According to r²SCAN, Mg2RhIrO6 [R3] (at 600 K) has a wavenumber below which modes carry 50% of the heat in a polycrystal with 100 nm grains of 93 1/cm and a wavenumber below which modes carry 90% of the heat in a polycrystal with 100 nm grains of 188 1/cm.

At the r²SCAN+U level, Na2Cr(CO3)(SO4) [P21/m] shows an average Bader volume of Na of 9.1 Å3, an average Bader volume of Cr of 11.3 Å3, an average Bader volume of C of 3.5 Å3, an average Bader volume of S of 3.6 Å3 and an average Bader volume of O of 16.7 Å3.